triclinic AmBa2GaSe5 (#2) was studied in r2SCAN+rVV10, where its volume of the conventional unit cell equals 531.7 Å³ and its number of formula units Z equals 2. Within HSE06, rock-salt PbTe (Fm-3m) is found to have a volume of the conventional unit cell (8 atoms) of 276.7 Å³ and a volume per atom of 34.59 Å³. triclinic CsS2SnTe (#1) was studied in PET-OMat-S+D3(BJ) (machine-learned potential), where its conventional cell volume equals 350.8 Å³ and its number of atoms in the cell equals 10. hexagonal GeNi (#194) was studied in r2SCAN, where its unit cell volume (4 atoms) equals 54.97 Å³. rhombohedral CoCrO3 (#148) was studied in revPBE0, where its unit-cell volume (hexagonal axes, 30 atoms) equals 274.3 Å³ and its volume per atom equals 9.142 Å³. rhombohedral AlLuO3 (#167) was studied in PBEsol+U, where its unit cell volume (hexagonal axes) equals 295.6 Å³ and its number of atoms in the cell equals 30. Within PBEsol, Li3Cd (Fm-3m) (remark: doubtful) is found to have a unit cell volume of 283.0 Å³ and a number of atoms in the cell of 16. Within r2SCAN, orthorhombic Al3Ti (#69) is found to have a unit-cell volume of 250.4 Å³ and a number of formula units Z of 4. HgSnSTe (P4/mmm) was studied in r2SCAN, where its volume of the unit cell equals 107.1 Å³ and its number of formula units Z equals 1. Within PET-MAD-S 1.6 (machine-learned potential), ZrTi5Ga2N2 (Amm2) is found to have a volume of the unit cell (20 atoms) of 281.4 Å³ and a volume per atom of 14.07 Å³. Within r2SCAN, monoclinic Bi2GeO5 (#8) is found to have a unit cell volume (16 atoms) of 260.2 Å³. rock salt HLi was studied in PBEsol, where its unit cell volume equals 62.78 Å³, its number of formula units Z equals 4 and its volume per atom equals 7.848 Å³. Within PET-OMAD-S+D3(BJ) (machine-learned potential), monoclinic Bi2S3Sb2Se3 (#8) is found to have a volume of the unit cell of 472.4 Å³ and a number of formula units Z of 2. Within HSE06, RbCuTe3 (C2/c) is found to have a unit cell volume (20 atoms) of 706.0 Å³. Pb2SeTe (P-4m2) was studied in PBEsol, where its conventional cell volume (4 atoms) equals 170.5 Å³ and its volume per atom equals 42.62 Å³. trigonal GeO6Sn2 (#162) was studied in r2SCAN+rVV10, where its cell volume V (Z = 1) equals 96.48 Å³. Within r2SCAN, Si2CGe (C2) is found to have a unit-cell volume of 358.0 Å³ and a number of atoms in the cell of 24. Mg4Cd4S4TeSe3 (I4/mmm) was studied in r2SCAN+D3(BJ), where its unit cell volume equals 670.2 Å³ and its number of formula units Z equals 2. Within r2SCAN+rVV10, orthorhombic TiV2W (#71) is found to have a conventional cell volume (8 atoms) of 117.5 Å³. V (Im-3m) was studied in LDA, where its unit cell volume equals 25.19 Å³, its number of atoms in the cell equals 2 and its volume per atom equals 12.60 Å³. Within r2SCAN+rVV10, tetragonal CdHg2Te4Zn (#121) is found to have a volume of the unit cell of 526.1 Å³ and a number of formula units Z of 2. trigonal AlGeP (#156) was studied in PBEsol0, where its volume of the conventional unit cell equals 126.0 Å³, its number of atoms in the cell equals 6 and its volume per atom equals 21.00 Å³. rhombohedral O3SnSr (#148) was studied in MACE-MPA-0 (machine-learned potential), where its unit-cell volume (hexagonal axes, 30 atoms) equals 457.3 Å³. Within r2SCAN, orthorhombic CuKSn2 (#63) is found to have a unit-cell volume of 440.0 Å³ and a number of atoms in the cell of 16. Within MACE-MPA-0 (machine-learned potential), Lu2O7Zr2 pyrochlore is found to have a unit cell volume (88 atoms) of 1143 Å³. Within PET-OMAD-S (machine-learned potential), tetragonal AgRu2Y3 (#123) is found to have a cell volume (Z = 1) of 121.9 Å³ and a volume per atom of 20.32 Å³. Mg3WNi12 (P4/mmm) was studied in SevenNet-l3i5 (machine-learned potential), where its unit cell volume equals 191.9 Å³, its number of formula units Z equals 1 and its volume per atom equals 12.00 Å³. Within HSE06, orthorhombic BaO4Pb2Sr (#65) is found to have a volume of the unit cell of 292.9 Å³ and a number of formula units Z of 2. Within SevenNet-l3i5 (machine-learned potential), rhombohedral NiPd3PtZr (#160) is found to have a unit cell volume (hexagonal axes, 18 atoms) of 287.6 Å³ and a volume per atom of 15.98 Å³. tetragonal CuIrLi4 (#97) was studied in HSE06, where its unit cell volume equals 186.3 Å³, its number of formula units Z equals 2 and its volume per atom equals 15.52 Å³. monoclinic CdH24K4Mg7Na4 (#12) was studied in r2SCAN, where its unit cell volume equals 968.8 Å³ and its number of atoms in the cell equals 80. Cd2SnPbAs4 (I-42m) was studied in HISS, where its cell volume equals 456.1 Å³ and its number of atoms in the cell equals 16.